Calculated properties

orthorhombic NiCoFeV in Pmmm, no. 47 / DFT-r2SCAN / real permittivity ε′ at 633 nm 3.1 / Im(ε) at 633 nm 49
rhombohedral InScNa₂I₆ in R3, no. 146 / DFT-r2SCAN / lowest optical-branch frequency at the BZ center (negative for an imaginary mode) 32.89 cm⁻¹ / mean high-frequency relative permittivity 4.476 / n_avg (long-wavelength limit, mean over directions) 2.116
monoclinic Mo₃S₄Se₂ in Cm, no. 8, at a pressure of 4 GPa / evGW0@PBEsol / theoretical band-gap energy 0.97 eV
YCuO3 in P63cm / DFT-r2SCAN / real permittivity ε′ at 633 nm 1.9 / Im(ε) at 633 nm 7.8